HSE06+D3 predicts that trigonal GaPHI (P3m1) has a volume of the conventional unit cell of 88.20 Å³ and a number of formula units Z of 1. DFT-r2SCAN gives Ba7As3N2 (I4/mmm) a unit cell volume (24 atoms) of 781.4 Å³. DFT-PBEsol gives rhombohedral VBaF₆ (R-3m) a conventional cell volume (hexagonal axes) of 332.6 Å³ and a number of formula units Z of 3. DFT-r2SCAN gives AlSiCN (P3m1) a volume of the conventional unit cell (20 atoms) of 208.0 Å³. DFT-PBEsol predicts that rhombohedral ordered Zr₀.₅Hf₀.₅C (R-3m) has a volume of the unit cell (hexagonal axes) of 149.6 Å³ and a number of atoms in the cell of 12. PET-OMat-S (machine-learned potential) predicts that monoclinic NiCoSi₄ (C2/m) has a cell volume V (Z = 4) of 310.7 Å³. DFT-PBEsol predicts that tetragonal Ni₂SrGe₂ (I4/mmm) has a cell volume (Z = 2) of 173.5 Å³. AM05 gives tetragonal SnNi₂In (P4/mmm) a cell volume V (Z = 1) of 60.63 Å³ and a volume per atom of 15.16 Å³. DFT-PBEsol predicts that monoclinic Sn₃MoVTe₁₀ (Cm) has a unit-cell volume (30 atoms) of 846.4 Å³. LC-ωPBE gives cubic CdPtNbLi (F-43m) a volume of the unit cell (Z = 4) of 244.9 Å³. MACE-MPA-0 (machine-learned potential) gives rhombohedral Hg₃Pb₂SSe₄ (R3m) (remark: doubtful: the cells may differ in a second way, such as a distortion that only some of them made, so their differences needn't come from the stated change) a unit cell volume (hexagonal axes) of 921.0 Å³, a number of atoms in the cell of 30 and a volume per atom of 30.70 Å³. DFT (LDA) gives anglesite (lead sulphate) (Pnma) a volume of the unit cell (Z = 4) of 301.0 Å³. DFT-r2SCAN gives monoclinic La₂SbTe (C2/m) a conventional cell volume (8 atoms) of 277.6 Å³ and a volume per atom of 34.70 Å³. DFT-PBEsol predicts that monoclinic Zn₃CuPt (C2/c) has a conventional cell volume of 266.2 Å³ and a number of formula units Z of 4. DFT-r2SCAN gives monoclinic HgCu₂SiSSe₃ (Cm) a unit-cell volume (16 atoms) of 346.8 Å³. rev-vdW-DF2 predicts that trigonal ordered ReS₁.₂₅Se₀.₂₅Te₀.₅ (P3m1) has a unit cell volume (12 atoms) of 234.8 Å³.